DFT results

GaSn$_{2}$Ge$_{2}$ [I4$_{1}$/amd, #141]; r2SCAN+rVV10; total magnetic moment: 0.00 μB per formula unit